{"compound": "50.3PbO-29.9GeO2-12.6Bi2O3-7.2Nb2O5 glass (mol%)", "method": "r2SCAN+rVV10", "remark": "a learned potential made the glass", "vibrational entropy S_vib at room temperature [k_B per atom]": 3.32, "zero-point vibrational energy [meV atom⁻¹]": 57.1}